DFT results

1. CsKCd2P2 (C2/m): DFT (r2SCAN) unit cell volume 362.8 Å³, number of formula units Z 2, volume per atom 30.23 Å³
2. MgCd$_{3}$Te$_{4}$ (Pm$\bar{3}$m): PET-OMat-S (machine-learned potential) unit cell volume (8 atoms) 227.2 Å³
3. SrNiSeO$_{6}$ (P312): SG4 unit cell volume 110.8 Å³, number of formula units Z 1
4. BaRuNiGe$_{2}$ (I$\bar{4}$m2): DFT (LDA) unit cell volume (10 atoms) 195.1 Å³